DFT results

* La2Pd4CuSn3 in P-4m2, no. 115: DFT (r2SCAN) nearest-neighbour Pd–Sn distance 2.60 Å, nearest-neighbour Pd–Cu distance 2.61 Å, nearest-neighbour La–Cu distance 3.42 Å